Calculated properties

| Compound | Method | Remark | Formation energy per atom (ΔEf) [eV atom⁻¹] |
|---|---|---|---|
| amorphous Ge37Si10S53 | r2SCAN+D3 | a learned potential made the glass | -0.305 |
| a-Si-Sc-O-N (cation ratio Si:Sc = 80:20, N/(N+O) = 0.3) | r2SCAN | a learned potential made the glass | -2.423 |